{"formula": "Y2SiO7C", "sg": "P-1", "case": "n-type conduction", "xc": "HSE06+SOC", "maximum S²σ/τ at 300 K [×10¹⁰ W/(m K² s)]": 17, "maximum S²σ/τ at 600 K [×10¹⁰ W/(m K² s)]": 19, "maximum S²σ/τ at 900 K [×10¹⁰ W/(m K² s)]": 21}
{"formula": "InPd2Ce", "sg": "P6_3/mmc", "xc": "r²SCAN", "calculated density [g cm⁻³]": 9.03}
{"formula": "Sn3CdZnO8", "sg": "Cm", "case": "uniaxially strained by +0.5% along [010]", "xc": "HSE", "calculated Eg^dir [eV]": 2.982}
{"formula": "(010) AuY2 surface", "sg": "Pnma", "xc": "r²SCAN", "adsorption energy of the undissociated CH4 molecule with the r²SCAN meta-GGA [eV]": -0.16}
{"formula": "Nb5Ru", "sg": "Cmmm", "xc": "r²SCAN", "compression modulus [GPa]": 203}
{"formula": "Ga2In2Sc5", "sg": "Cmce", "xc": "r²SCAN", "Ga 4s orbital occupancy per atom": 1.2, "gallium 4s band centre (filled states only, Fermi level at zero) [eV]": -6.56, "Ga 4p orbital occupancy per atom": 2.8, "gallium 4p band centre (filled states only, Fermi level at zero) [eV]": -2.01}
{"formula": "UKCsF6", "sg": "P312", "xc": "r2SCAN+U", "formation energy from the elements [eV/atom]": -3.56}
{"formula": "Ga8Zn2Cu", "sg": "P4/mmm", "xc": "r²SCAN", "unscreened free-electron (Drude) plasma energy [eV]": 9.39, "smallest eigenvalue of the unscreened plasma frequency tensor [eV]": 8.60, "first (lowest) plasmon energy [eV]": 13.97, "−ε1/ε2 at 633 nm": 1.7, "solar absorptance αs (opaque) [%]": 11, "visible transmittance T_vis at a film thickness of 10 nm [%]": 9}
{"formula": "Al2Mn2LaC", "sg": "P4/mmm", "xc": "r2SCAN+SOC", "orbital moment per C atom (M ∥ c) [μB]": -0.003, "carbon orbital moment m_orb for S ∥ a [μB]": 0.000}
{"formula": "NbSe2/1L-phosphorene contact", "xc": "r2SCAN+rVV10", "unrelaxed work of adhesion [J m-2]": 0.324, "monolayer–substrate separation [Å]": 3.38, "work function Φ of the contact [eV]": 5.76, "vacuum level (VL) shift due to the added sheet [eV]": -0.499}
{"formula": "V2Sr3S8", "sg": "R-3m", "xc": "r2SCAN shifted to the HSE06 gap", "calculated optical absorption onset relative to Eg [eV]": 0.26, "E_onset (direct absorption, α = 10/μm) [eV]": 2.22, "direct absorption coefficient at 589 nm [per μm]": 2.4, "ideal solar cell efficiency for a 0.5 μm thick absorber with direct absorption only [%]": 17.6}
{"formula": "Ca3Ni2Ge7", "sg": "Cmmm", "xc": "r²SCAN", "magnetization M [Bohr magnetons per atom]": 0.00}